{"formula": "AcSrClF4", "sg": "R3m, No. 160", "xc": "r2SCAN+rVV10", "total spin moment [μB/formula unit]": 0.00}
{"formula": "Cu3Ni2Pt", "sg": "P3m1, No. 156", "xc": "r2SCAN meta-GGA", "remark": "another spin order may be lower", "total spin moment [μB/formula unit]": 1.31}
{"formula": "copper titanate", "sg": "Cc, No. 9", "xc": "r2SCAN+U", "total magnetic moment per formula unit [μB]": 0.00}
{"formula": "Al2W2Ti3Hf", "sg": "Pn-3m, No. 224", "xc": "r2SCAN meta-GGA", "magnetic moment [μB/formula unit]": 0.00}
{"formula": "ZrLuCN", "sg": "P4/mmm, No. 123", "xc": "r2SCAN meta-GGA", "total spin moment [μB per formula unit]": 0.00}
{"formula": "Ga2La4O", "sg": "I4/mmm, No. 139", "xc": "r2SCAN meta-GGA", "magnetic moment [μB/formula unit]": 0.00}
{"formula": "SnPbLi2", "sg": "Fm-3m, No. 225", "xc": "DFT (PBE)", "net magnetic moment [μB per formula unit]": 0.00}
{"formula": "B2SO6", "sg": "I4/m, No. 87", "xc": "r2SCAN+rVV10", "magnetic moment [μB per formula unit]": 0.00}
{"formula": "MnCs2F5", "sg": "C2, No. 5", "xc": "r2SCAN+U+rVV10", "remark": "the magnetic order is undecided", "total spin moment [μB/formula unit]": 4.0}
{"formula": "1T-TiSe2", "sg": "P-3m1", "xc": "r2SCAN+rVV10", "total magnetic moment per formula unit [μB]": 0.00}
{"formula": "SnRb2S2", "sg": "Pm, No. 6", "xc": "r2SCAN+rVV10", "net moment per formula unit [μB]": 0.00}
{"formula": "Cu3AuO4", "sg": "P-6m2", "xc": "r2SCAN meta-GGA", "magnetic moment [μB per formula unit]": 3.57}
{"formula": "cesium perchlorate", "sg": "P4/ncc, No. 130", "xc": "r2SCAN meta-GGA", "total spin moment [μB/formula unit]": 0.00}
{"formula": "HfSiS", "sg": "P4/nmm", "xc": "r2SCAN meta-GGA", "total magnetic moment [μB/formula unit]": 0.00}
{"formula": "boron nitride", "sg": "P-6m2, No. 187", "xc": "HSEsol", "net moment per formula unit [μB]": 0.00}
{"formula": "Ir4Rh3Fe2", "sg": "C2/m, No. 12", "xc": "r2SCAN meta-GGA", "net magnetic moment per formula unit [μB]": 0.00}